Simulation summary

## rhombohedral Al6C3N2 (R-3m)
r2SCAN results
conventional cell volume (hexagonal axes): 357.1 Å³
number of atoms in the cell: 33

## rhombohedral CuPt2Ni (R-3m)
r2SCAN results
conventional cell volume (hexagonal axes, Z = 3): 162.1 Å³
volume per atom: 13.51 Å³

## hexagonal AlB5P6 (P-6m2)
PET-OMAD-S+D3(BJ) (machine-learned potential) results
conventional cell volume: 197.1 Å³
number of formula units Z: 1

## MgRuN2 (R3m)
PBE results
conventional cell volume (hexagonal axes, Z = 3): 149.6 Å³
volume per atom: 12.47 Å³

## tetragonal AgCaF4 (I4/mcm)
r2SCAN results
conventional cell volume (Z = 4): 329.1 Å³
volume per atom: 13.71 Å³

## tetragonal Cd5S4Te (I-4m2)
AM05 results
conventional cell volume: 543.1 Å³
number of formula units Z: 2

## LiMg2GaTe4 (I-42m)
r2SCAN+rVV10 results
conventional cell volume: 505.4 Å³
number of atoms in the cell: 16

## orthorhombic Ti5Sc2O13 (Cmcm)
r2SCAN results
conventional cell volume: 949.6 Å³
number of atoms in the cell: 80
volume per atom: 11.87 Å³